{"formula": "CsICl3", "sg": "No. 139", "xc": "r²SCAN+rVV10", "formation enthalpy [eV/atom]": -1.12}
{"formula": "Al2TbGe2", "sg": "No. 164", "xc": "r2SCAN meta-GGA", "dimensionless electron–phonon coupling (EPC) strength λ": 0.32, "proportion of the total e-ph coupling strength λ carried by the three lowest-lying branches [%]": 38, "Tc (superconducting, no 4f moments) [K]": 0.00, "anisotropic superconducting Tc neglecting 4f magnetic moments [K]": 0.00, "electronic heat capacity coefficient renormalised by electron-phonon coupling [mJ/(K² mol of formula units)]": 4.4, "density of states at the Fermi level for both spins [per eV per atom]": 0.28}
{"formula": "MgCsAsS3", "sg": "No. 11", "xc": "r²SCAN+rVV10", "conduction-band mass along the layers [mₑ]": 0.34, "electron density-of-states effective mass [mₑ]": 2.1, "conduction-band effective DOS at 300 K [cm⁻³]": 7.7e+19, "energy difference between the first and second conduction bands [eV]": 0.89, "effective mass of a hole (m*h) [mₑ]": 1.2, "effective hole mass in the layer plane [mₑ]": 0.91}
{"formula": "Al4IrSc5", "sg": "No. 123", "xc": "r2SCAN meta-GGA", "Bader volume averaged over Sc sites [Å3]": 11.9, "Bader volume averaged over Ir sites [Å3]": 27.1, "Bader volume averaged over Al sites [Å3]": 24.9}